Calculations on MgNi₄Cu [F-43m] with r²SCAN yield an ε2 at 0.5 eV excluding the intraband (Drude) term of 148, an ε2 at 0.75 eV excluding the intraband (Drude) term of 64, an ε2 at 1 eV excluding the intraband (Drude) term of 40, an ε2 at 1.25 eV excluding the intraband (Drude) term of 30, an ε2 at 1.5 eV excluding the intraband (Drude) term of 20 and an ε2 at 2 eV excluding the intraband (Drude) term of 16.

Calculations on Sc₂Rh₅AuB₂ [P4/mbm] with r²SCAN yield an ε2 at 0.5 eV excluding the intraband (Drude) term of 50, an ε2 at 0.75 eV excluding the intraband (Drude) term of 21, an ε2 at 1 eV excluding the intraband (Drude) term of 18, an ε2 at 1.25 eV excluding the intraband (Drude) term of 21, an ε2 at 1.5 eV excluding the intraband (Drude) term of 30 and an ε2 at 2 eV excluding the intraband (Drude) term of 24.

With r²SCAN, we obtain for Zr₂IrZn [P2₁/m] an ε2 at 3 eV excluding the intraband (Drude) term of 14 and an ε2 at 5 eV excluding the intraband (Drude) term of 11.

Calculations on ZrCuP [P4/nmm] with r²SCAN yield an ε2 at 3 eV excluding the intraband (Drude) term of 14 and an ε2 at 5 eV excluding the intraband (Drude) term of 9.7.

With r²SCAN, we obtain for YAgHgCd [F-43m] an ε2 at 3 eV excluding the intraband (Drude) term of 11 and an ε2 at 5 eV excluding the intraband (Drude) term of 7.0.

Calculations on PdPb₂ [I4/mcm] with r²SCAN yield an ε2 at 0.5 eV excluding the intraband (Drude) term of 87, an ε2 at 0.75 eV excluding the intraband (Drude) term of 56, an ε2 at 1 eV excluding the intraband (Drude) term of 48, an ε2 at 1.25 eV excluding the intraband (Drude) term of 47, an ε2 at 1.5 eV excluding the intraband (Drude) term of 35 and an ε2 at 2 eV excluding the intraband (Drude) term of 21.

Calculations on Ta₅W₂ [R-3m] with r²SCAN yield an ε2 at 3 eV excluding the intraband (Drude) term of 17 and an ε2 at 5 eV excluding the intraband (Drude) term of 17.

Calculations on Sr₂Ni₅B₄ [C2/m] with r²SCAN yield an ε2 at 0.5 eV excluding the intraband (Drude) term of 34, an ε2 at 0.75 eV excluding the intraband (Drude) term of 27, an ε2 at 1 eV excluding the intraband (Drude) term of 33, an ε2 at 1.25 eV excluding the intraband (Drude) term of 27, an ε2 at 1.5 eV excluding the intraband (Drude) term of 22 and an ε2 at 2 eV excluding the intraband (Drude) term of 16.

Calculations on La6FeBi2 [Fm-3m] with r2SCAN+rVV10 yield an ε2 at 0.5 eV excluding the intraband (Drude) term of 81, an ε2 at 0.75 eV excluding the intraband (Drude) term of 50, an ε2 at 1 eV excluding the intraband (Drude) term of 38, an ε2 at 1.25 eV excluding the intraband (Drude) term of 26, an ε2 at 1.5 eV excluding the intraband (Drude) term of 15 and an ε2 at 2 eV excluding the intraband (Drude) term of 19.

With r²SCAN, we obtain for half-Heusler MnAuSb an ε2 at 3 eV excluding the intraband (Drude) term of 17 and an ε2 at 5 eV excluding the intraband (Drude) term of 9.0.

Calculations on Ba₂Au₂Al₆Ge₃ [I4mm] with r²SCAN yield an ε2 at 3 eV excluding the intraband (Drude) term of 22 and an ε2 at 5 eV excluding the intraband (Drude) term of 7.1.

Calculations on ZrAs₂ (zirconium diarsenide) [Pnma] with r²SCAN yield an ε2 at 3 eV excluding the intraband (Drude) term of 24 and an ε2 at 5 eV excluding the intraband (Drude) term of 14.

Calculations on LaFeSiN [P4/nmm] with r²SCAN yield an ε2 at 0.5 eV excluding the intraband (Drude) term of 23, an ε2 at 0.75 eV excluding the intraband (Drude) term of 13, an ε2 at 1 eV excluding the intraband (Drude) term of 9.4, an ε2 at 1.25 eV excluding the intraband (Drude) term of 8.8, an ε2 at 1.5 eV excluding the intraband (Drude) term of 9.6 and an ε2 at 2 eV excluding the intraband (Drude) term of 10.

Calculations on La2Pt3InGa4 [P-4m2] with r²SCAN yield an ε2 at 0.5 eV excluding the intraband (Drude) term of 63, an ε2 at 0.75 eV excluding the intraband (Drude) term of 38, an ε2 at 1 eV excluding the intraband (Drude) term of 27, an ε2 at 1.25 eV excluding the intraband (Drude) term of 23, an ε2 at 1.5 eV excluding the intraband (Drude) term of 23 and an ε2 at 2 eV excluding the intraband (Drude) term of 15.

Calculations on CaNiRhGa₂ [I-4m2] with r²SCAN yield an ε2 at 3 eV excluding the intraband (Drude) term of 9.5 and an ε2 at 5 eV excluding the intraband (Drude) term of 3.7.

With r²SCAN, we obtain for La2Rh4Ge3P [P-4m2] an ε2 at 3 eV excluding the intraband (Drude) term of 10 and an ε2 at 5 eV excluding the intraband (Drude) term of 8.6.

With r²SCAN, we obtain for ordered YGe₀.₇₅Si₀.₂₅ [Pmm2] an ε2 at 0.5 eV excluding the intraband (Drude) term of 8.9, an ε2 at 0.75 eV excluding the intraband (Drude) term of 20, an ε2 at 1 eV excluding the intraband (Drude) term of 23, an ε2 at 1.25 eV excluding the intraband (Drude) term of 15, an ε2 at 1.5 eV excluding the intraband (Drude) term of 13 and an ε2 at 2 eV excluding the intraband (Drude) term of 12.

With r²SCAN, we obtain for Ba2Ag2Zn15 [R-3m] an ε2 at 0.5 eV excluding the intraband (Drude) term of 116, an ε2 at 0.75 eV excluding the intraband (Drude) term of 78, an ε2 at 1 eV excluding the intraband (Drude) term of 54, an ε2 at 1.25 eV excluding the intraband (Drude) term of 43, an ε2 at 1.5 eV excluding the intraband (Drude) term of 33 and an ε2 at 2 eV excluding the intraband (Drude) term of 25.

Calculations on Y₂CTe [P6₃/mmc] with r²SCAN yield an ε2 at 3 eV excluding the intraband (Drude) term of 4.8 and an ε2 at 5 eV excluding the intraband (Drude) term of 9.4.

With r²SCAN, we obtain for SrPt₂InSn [P4/nmm] an ε2 at 0.5 eV excluding the intraband (Drude) term of 73, an ε2 at 0.75 eV excluding the intraband (Drude) term of 53, an ε2 at 1 eV excluding the intraband (Drude) term of 29, an ε2 at 1.25 eV excluding the intraband (Drude) term of 19, an ε2 at 1.5 eV excluding the intraband (Drude) term of 15 and an ε2 at 2 eV excluding the intraband (Drude) term of 9.7.

With r²SCAN, we obtain for Zr₆P₅ [C2/m] an ε2 at 3 eV excluding the intraband (Drude) term of 11 and an ε2 at 5 eV excluding the intraband (Drude) term of 8.4.

With r²SCAN, we obtain for La₂Rh₃PdSb₄ [P-4m2] an ε2 at 3 eV excluding the intraband (Drude) term of 10 and an ε2 at 5 eV excluding the intraband (Drude) term of 7.6.

With r²SCAN, we obtain for YScAg₂ [Fm-3m] an ε2 at 3 eV excluding the intraband (Drude) term of 5.6 and an ε2 at 5 eV excluding the intraband (Drude) term of 5.7.

With r²SCAN, we obtain for V2RuC [R-3m] an ε2 at 0.5 eV excluding the intraband (Drude) term of 82, an ε2 at 0.75 eV excluding the intraband (Drude) term of 52, an ε2 at 1 eV excluding the intraband (Drude) term of 40, an ε2 at 1.25 eV excluding the intraband (Drude) term of 57, an ε2 at 1.5 eV excluding the intraband (Drude) term of 52 and an ε2 at 2 eV excluding the intraband (Drude) term of 28.

With r²SCAN, we obtain for Ti3Ru4Si [R-3m] an ε2 at 3 eV excluding the intraband (Drude) term of 33 and an ε2 at 5 eV excluding the intraband (Drude) term of 16.

Calculations on Y4AsS2 [C2/m] with r²SCAN yield an ε2 at 0.5 eV excluding the intraband (Drude) term of 36, an ε2 at 0.75 eV excluding the intraband (Drude) term of 26, an ε2 at 1 eV excluding the intraband (Drude) term of 23, an ε2 at 1.25 eV excluding the intraband (Drude) term of 17, an ε2 at 1.5 eV excluding the intraband (Drude) term of 12 and an ε2 at 2 eV excluding the intraband (Drude) term of 9.3.

With r²SCAN, we obtain for Li₂Au₅Cd [I4/mmm] an ε2 at 0.5 eV excluding the intraband (Drude) term of 64, an ε2 at 0.75 eV excluding the intraband (Drude) term of 34, an ε2 at 1 eV excluding the intraband (Drude) term of 20, an ε2 at 1.25 eV excluding the intraband (Drude) term of 12, an ε2 at 1.5 eV excluding the intraband (Drude) term of 8.2 and an ε2 at 2 eV excluding the intraband (Drude) term of 4.9.

Calculations on Gd₂FeCo₂ [Immm] with r²SCAN yield an ε2 at 0.5 eV excluding the intraband (Drude) term of 50, an ε2 at 0.75 eV excluding the intraband (Drude) term of 47, an ε2 at 1 eV excluding the intraband (Drude) term of 34, an ε2 at 1.25 eV excluding the intraband (Drude) term of 25, an ε2 at 1.5 eV excluding the intraband (Drude) term of 24 and an ε2 at 2 eV excluding the intraband (Drude) term of 18.

With r²SCAN, we obtain for Y₃Mg₃Pt₂Cu [P-62m] an ε2 at 3 eV excluding the intraband (Drude) term of 8.7 and an ε2 at 5 eV excluding the intraband (Drude) term of 5.4.

With r²SCAN, we obtain for Pd₆PtAg [P4/mmm] an ε2 at 0.5 eV excluding the intraband (Drude) term of 131, an ε2 at 0.75 eV excluding the intraband (Drude) term of 77, an ε2 at 1 eV excluding the intraband (Drude) term of 49, an ε2 at 1.25 eV excluding the intraband (Drude) term of 36, an ε2 at 1.5 eV excluding the intraband (Drude) term of 30 and an ε2 at 2 eV excluding the intraband (Drude) term of 18.

Calculations on ordered Nb₅Sn₁.₅Ge₁.₅ [Fmm2] with r²SCAN yield an ε2 at 0.5 eV excluding the intraband (Drude) term of 71, an ε2 at 0.75 eV excluding the intraband (Drude) term of 52, an ε2 at 1 eV excluding the intraband (Drude) term of 39, an ε2 at 1.25 eV excluding the intraband (Drude) term of 32, an ε2 at 1.5 eV excluding the intraband (Drude) term of 28 and an ε2 at 2 eV excluding the intraband (Drude) term of 23.

With r²SCAN, we obtain for MoNiGe [Pnma] an ε2 at 3 eV excluding the intraband (Drude) term of 17 and an ε2 at 5 eV excluding the intraband (Drude) term of 11.